Simulation summary

Pt6AgSb (Fm-3m) by SG4 -> Poisson's ratio (Hill) 0.381, longitudinal sound velocity vl (polycrystalline) 4.160 km s⁻¹, polycrystalline shear wave velocity 1.822 km s⁻¹, Debye temperature derived from elastic moduli 244.6 K
Cu3IrCd8 (No. 221) by BEEF-vdW -> Poisson's ratio (Hill) 0.445, longitudinal sound velocity vl (polycrystalline) 2.684 km s⁻¹, polycrystalline shear wave velocity 0.847 km s⁻¹, Debye temperature derived from elastic moduli 102.0 K
Sr3CaO (No. 221) by DFT (r2SCAN) -> Poisson's ratio (Hill) 0.309
half-Heusler TiCoAs (F-43m) by DFT (LDA) -> Poisson's ratio (Hill) 0.277, longitudinal sound velocity vl (polycrystalline) 6.737 km s⁻¹, polycrystalline shear wave velocity 3.745 km s⁻¹, Debye temperature derived from elastic moduli 517.3 K
W3Ir (No. 223) by DFT (r2SCAN) -> Poisson's ratio (Hill) 0.309, longitudinal sound velocity vl (polycrystalline) 5.190 km s⁻¹, polycrystalline shear wave velocity 2.728 km s⁻¹, Debye temperature derived from elastic moduli 363.5 K
V7Ag (No. 229) by BEEF-vdW -> Poisson's ratio (Hill) 0.358, longitudinal sound velocity vl (polycrystalline) 5.964 km s⁻¹, polycrystalline shear wave velocity 2.806 km s⁻¹, Debye temperature derived from elastic moduli 390.5 K
K2BiRuO6 (No. 225) by DFT (r2SCAN) (remark: doubtful: two programs disagree under PBEsol) -> Poisson's ratio (Hill) 0.140, longitudinal sound velocity vl (polycrystalline) 4.797 km s⁻¹
Nb6NiAu (No. 200) by DFT-PBEsol -> Poisson's ratio (Hill) 0.321, longitudinal sound velocity vl (polycrystalline) 5.505 km s⁻¹, polycrystalline shear wave velocity 2.829 km s⁻¹, Debye temperature derived from elastic moduli 369.4 K